DFT results

Co8 Mo1 in I4/mmm | r²SCAN (remark: doubtful) | cell volume V (18 atoms) 204.1 Å³ | volume per atom 11.34 Å³
Zr in Fm3̄m | GGA-PBEsol | volume of the conventional unit cell 89.10 Å³ | number of atoms in the cell 4
CdI2-type HfSe₂ | rev-vdW-DF2 | unit-cell volume (Z = 1) 74.62 Å³
Au1 Pb4 Rh1 in I422 | GGA-PBE | unit-cell volume (Z = 2) 296.4 Å³
Al1 N2 Ta2 V1 in P4/nmm | r²SCAN | cell volume V 141.6 Å³ | number of atoms in the cell 12 | volume per atom 11.80 Å³
Ba2 O5 Sc2 in C2/m | r²SCAN | unit cell volume (18 atoms) 298.6 Å³ | volume per atom 16.59 Å³
Ca3 Pb1 S4 in P4/mmm | PET-OMat-S (machine-learned potential) | cell volume (8 atoms) 195.4 Å³ | volume per atom 24.43 Å³
La2 Mg1 O4 in Cmce | GGA-PBEsol | unit cell volume 378.2 Å³ | number of atoms in the cell 28
Ag4 B4 S1 Se6 Te1 in P1 | PET-OMAD-S (machine-learned potential) | volume of the unit cell 298.4 Å³ | number of formula units Z 1
Au7 Na10 Pt3 in R3̄m | r²SCAN | volume of the conventional unit cell (hexagonal axes) 1216 Å³ | number of atoms in the cell 60
Ti6CoPd in Pm-3 | DFT-LDA | conventional cell volume 115.6 Å³ | number of formula units Z 1
Ga2 Mg1 Se2 Te2 in C2 | SevenNet-0 (machine-learned potential) | cell volume (14 atoms) 409.7 Å³